Formula; Space group; System; Method; Remark; Result; experimental value
ScCoSi2; Pnma; -; DFT (r2SCAN); -; "average Bader charge of Sc 1.52 e; average Bader charge of Co -0.76 e; average Bader charge of Si -0.38 e"; -
glassy SiN (atomic ratio Si:N = 42.9:57.1); -; lutetium at the silicon position (Lu_Si); hybrid DFT (HSE06); "this method missed its lab check in oxides; a learned potential made the glass; only 3 of 6 sites gave a value"; spread (1σ) across sites of the vertical defect level above E_v for charge 0 to -1 0.42 eV; -
Bi1 Li1 S4 U1; Imma, orthorhombic; -; r2SCAN+rVV10; -; "electron effective mass along the c axis 4.7 m₀; electron effective mass along [100] 5.0 m₀; effective electron mass in the b direction 9.0 m₀"; -
B2 O4 V1; C2/c, monoclinic; -; r2SCAN+U; -; "upper limit of the phonon spectrum 1216 cm-1; highest zone-centre LO frequency 1200 cm-1; phonon band center 619 cm-1; Debye temperature from the mean phonon frequency 1188 K; largest gap in the vibrational density of states (VDOS) 0 cm-1; E_ZPE 115.2 meV/atom"; -
post-perovskite MgGeO3; Cmcm; F on O's site, site 4c at 0 0.92 0.25; r2SCAN with HSE06 band edges; further charges may be stable; "number of unpaired spins in charge state +1 0.00; number of unpaired spins in charge state 0 1"; -
cubic potassium chloride (100) on tetragonal AlGaAs2(100) [zincblende (110)]; -; -; r2SCAN+rVV10; -; "work of separation W_sep 0.271 J m-2; shortest interatomic distance across the interface 2.27 Å; interface dipole potential -1.08 eV"; -
Ge1 O2; Pna21, orthorhombic; -; ωB97X; -; calculated E_g^dir 10.80 eV; Ge1 O2 (rutile, P42/mnm): band gap = 4.68 eV
La2Pd4GaSn3; P-4m2; -; DFT (r2SCAN); -; D(E_F) with spin-orbit interaction 0.57 per eV per atom; -